Calculated properties

Q: What does DFT-r2SCAN give for Sr4Zr3O10 (space group #61)?
A: The E_hull is 5 meV atom⁻¹, the energy of cohesion is 6.61 eV per atom and the D_calc is 5.27 g/cc.

Q: What does r2SCAN+U give for huntite-type YFe3(BO3)4 (space group R32)?
A: The E_hull is 17 meV atom⁻¹ and the D_calc is 4.09 g/cc.